First-principles data

DFT-r2SCAN run on cubic Ba2HfIrO6 in Fm-3m, No. 225 finished: highest NQR line (O) = 1.48 MHz
DFT-r2SCAN run on CaCo4Sn4Ge2 in I-42m finished: log moment slope with log volume = 4.34, hydrostatic bulk modulus = 114 GPa
r2SCAN + SOC run on hexagonal YbCdSn in P-62m, No. 189, p-type conduction (remark: The undoped crystal's own electrons and holes change the coefficient by 10 μV/K or more up to 10²¹ per cm³ at 300 K, up to 10²¹ at 600 K and up to 10²¹ at 900 K, and the second set's often at heavier doping and lower temperature too. Those values, of which some even have their sign reversed, hang on the overlap, and on giving electrons and holes the same relaxation time. r2SCAN can close a real gap) finished: Seebeck coefficient at 300 K (doping 1e+18 per cm³) = -144 μV/K, Seebeck coefficient at 300 K (doping 1e+19 per cm³) = -143 μV/K, Seebeck coefficient at 300 K (doping 1e+20 per cm³) = -142 μV/K, Seebeck coefficient at 300 K (doping 1e+21 per cm³) = -67 μV/K
DFT-HSE06 run on tetragonal EuAgTeF in P4/nmm, No. 129 finished: energy of formation = -2.07 eV per atom
r2SCAN+rVV10 run on monoclinic K2TlInI4 in P2/m, No. 10 finished: band centre from the valence band top (filled shells, In 5s) = -2.51 eV, electrons per atom (filled shells, In 5p) = 0.9, electrons per atom (filled shells, I 5p) = 5.5, band centre from the valence band top (filled shells, I 5p) = -1.71 eV
DFT-r2SCAN run on cubic Ba3Rh4Zn4 in I-43m, No. 217 finished: plasma frequency = 0.48 eV, rms Fermi velocity = 2.19 ×10⁵ m/s, resistivity times mean free path = 544 ×10⁻¹⁶ Ω m²
DFT-r2SCAN run on orthorhombic Ba3Al2Si2 in Immm, No. 71, (0 0 1) surface, terminated by Ba over Si finished: surface energy = 0.32 J/m²
SevenNet-l3i5 (machine-learned potential) run on hexagonal Au5In in P-62m, No. 189 finished: volume = 18.8 Å³ per atom
r2SCAN+rVV10 run on Ba6Sb2PN in P21/c finished: distance to the next valence band = 0.00 eV
DFT-HSE06 run on rhombohedral MgPb3S2Se2 in R3m, No. 160, (11-20) surface, 8.2 Å film finished: surface electron affinity = 3.06 eV
DFT-HSE06 run on orthorhombic Sr3Cu2O5 in Immm, No. 71, (1 1 0) surface, terminated by Sr3Cu2O3 over 2 O, from the bulk band edges finished: surface electron affinity = 1.68 eV
r2SCAN+rVV10 run on orthorhombic Ba2ScP2 in Ibam, No. 72 (remark: metallic, and in good metals electrons carry most of the heat) finished: bulk over shear modulus = 2.51, longitudinal sound speed = 4.10 km/s, transverse sound speed = 2.09 km/s, mean sound speed = 2.34 km/s, Debye temperature = 224 K, minimum lattice thermal conductivity = 0.48 W/(m K)
DFT-r2SCAN run on Rb2KAlH6 in Fm-3m finished: electrons per atom (filled shells, Rb 4p) = 6.0, band centre from the valence band top (filled shells, Rb 4p) = -10.51 eV, electrons per atom (filled shells, K 3p) = 6.0, band centre from the valence band top (filled shells, K 3p) = -13.20 eV, electrons per atom (filled shells, Al 3p) = 2.2, band centre from the valence band top (filled shells, Al 3p) = -2.16 eV
rVV10 run on rhombohedral HfTeHI in R3m, No. 160, +2.25% shear strain between [1-100] and [0001] finished: hole mass (harmonic mean over directions) = 0.621 m_e, energy relative to the unstrained cell = 0.386 meV/atom, shear stress = 0.247 GPa
DFT-r2SCAN run on hexagonal Zr5CuPb3 in P6_3/mcm, No. 193 finished: field gradient Vzz (Cu) = 1.23 ×10²¹ V/m², field gradient's asymmetry (Cu) = 0.00, quadrupole coupling size (Cu) = 6.52 MHz, highest NQR line (Cu) = 3.26 MHz, field gradient Vzz (Pb) = 18.4 ×10²¹ V/m², field gradient's asymmetry (Pb) = 0.86
Boltzmann equation in r2SCAN, with Rh's mass set to 40 run on dirhodium trioxide(II), temperature: 300, grain: 20, mass of: Rh, mass: 40.0 finished: mean lattice thermal conductivity at 300 K by the Boltzmann equation in r2SCAN, with one element's mass changed = 56.56 W/(m K), lattice thermal conductivity in its best direction at 300 K by the Boltzmann equation in r2SCAN, with one element's mass changed = 60.07 W/(m K), lattice thermal conductivity in its worst direction at 300 K by the Boltzmann equation in r2SCAN, with one element's mass changed = 50.59 W/(m K), ratio of the best direction's lattice thermal conductivity to the worst's at 300 K by the Boltzmann equation in r2SCAN, with one element's mass changed = 1.19, mean lattice thermal conductivity with one isotope of each element at 300 K by the Boltzmann equation in r2SCAN, with one element's mass changed = 56.80 W/(m K), mean width of the phonons, as a share of their frequency, at 300 K by the Boltzmann equation in r2SCAN, with one element's mass changed = 0.30 %